Computed values

r²SCAN run on Mg3AgAu2 [P-3m1] finished: interband ε2 (3 eV) = 3.0, interband ε2 (5 eV) = 3.1
r2SCAN+rVV10 run on ZrSn2Se6 [I4/mmm] finished: volume = 25 Å³/atom
r2SCAN+U+rVV10 run on Cs3LiV2Cl9 [C2/m] finished: electron mass (at 19° from [101]) = 5.3 m_e
r2SCAN+rVV10 with HSE06 band edges run on orthorhombic AlInN2(010) [wurtzite (10-10)] on top of trigonal MgCl2(0001) finished: valence offset (film less substrate) = 3.21 eV, conduction offset (film less substrate) = -1.27 eV
HSE run on Pd12AgSn3 [P4/mmm], Sn-site Sb (site 1 of 2), 1 of 6 replaced finished: substitution energy = 0.2 eV
r²SCAN run on LaZn [Pnma] finished: colour CIELAB (L*) = 85, colour CIELAB (a*) = -4, colour CIELAB (b*) = 5, colour CIELAB (C*) = 6
r²SCAN run on CaMg6Zn6 [P6/mmm], Mg-site Pb (15-fold site), 1 of 18 replaced finished: density of states within about 0.4 eV of the Fermi level = 0.309 states/eV per atom
r²SCAN run on Zr2TiO6 [P21/c], (11-3) facet finished: surface ionization energy = 7.1 eV
r2SCAN+U run on YbPuO4 [R-3m] finished: energy above hull = 0.0 meV/atom, density = 10.79 g/cm³
r²SCAN run on Sr4Ni3O9 [P321] (remark: the magnetic order is undecided) finished: largest atomic moment = 1.62 μB, magnetisation = 0.04 T, lead of parallel spins over the best other order = 0.0 meV per magnetic atom
r2SCAN+U run on Mn2ZrWO8 [Cmmm] finished: calculated least direct gap = 1.31 eV, calculated band gap with spin-orbit coupling = 1.30 eV
r²SCAN run on HoCo2Ge2 [I4/mmm], (001) facet, outermost layer half a plane of Ho, subsurface Ge finished: surface energy = 1.5 J/m2